First-principles data

At the DFT-r2SCAN level, the 99Ru Mössbauer spectrum of TiRuAl (Cmcm) shows an isomer shift at Ru nuclei with respect to a metallic Ru absorber of -0.22 mm/s, an eQV_zz(Ru) of 0.05 mm/s, a V_zz(Ru) of 0.63 ×10²¹ V/m² and a Ru-site field-gradient asymmetry parameter of 0.18.
According to DFT-r2SCAN, the 99Ru Mössbauer spectrum of La2RuAl3 (R-3m) has an isomer shift at Ru nuclei with respect to a metallic Ru absorber of -0.36 mm/s, an eQV_zz(Ru) of 0.24 mm/s, a V_zz(Ru) of 3.10 ×10²¹ V/m² and a Ru-site field-gradient asymmetry parameter of 0.00.
According to DFT-r2SCAN, the 99Ru Mössbauer spectrum of YRuCuGe2 (I-4m2) has an isomer shift at Ru nuclei with respect to a metallic Ru absorber of -0.46 mm/s, an eQV_zz(Ru) of -0.40 mm/s, a V_zz(Ru) of -5.11 ×10²¹ V/m² and a Ru-site field-gradient asymmetry parameter of 0.02.
At the DFT-r2SCAN level, the 99Ru Mössbauer spectrum of DyRu2Ge2 (I4/mmm) shows an isomer shift at Ru nuclei with respect to a metallic Ru absorber of -0.45 mm/s, an eQV_zz(Ru) of 0.35 mm/s, a V_zz(Ru) of 4.54 ×10²¹ V/m² and a Ru-site field-gradient asymmetry parameter of 0.00.